Computed values

ensemble Monte Carlo (on r2SCAN's valleys corrected by HSE06) gives Be2GeSiAs4 (I-4) an electron velocity roll-off from the peak field Ep to 2E_p of 12 %, an electron peak velocity v_peak of 1.00 10⁷ cm/s, an electric field to reach 90% of the maximum electron drift velocity of 17 kV/cm, a Monte Carlo electron mobility along the field of 1100 cm²/(V s), a mean electron energy ⟨E⟩ (F = 100 kV/cm) of 0.377 eV and an average electron velocity over the first 50 nm at 100 kV/cm of 1.49 10⁷ cm/s. ensemble Monte Carlo (on r2SCAN's valleys corrected by HSE06) gives CuMg2InS4 (I-42m) an electron velocity roll-off from the peak field Ep to 2E_p of 26 %, an electron peak velocity v_peak of 1.71 10⁷ cm/s, an electric field to reach 90% of the maximum electron drift velocity of 62 kV/cm, a Monte Carlo electron mobility along the field of 470 cm²/(V s), a threshold field Eth for peak electron velocity of 87 kV/cm and a mean electron energy ⟨E⟩ (F = 100 kV/cm) of 0.323 eV.